Simulation summary

DFT-LDA run on AlNbZrC (space group P63mc, No. 186) finished: unit cell volume = 121.2 Å³, number of formula units Z = 2, volume per atom = 15.16 Å³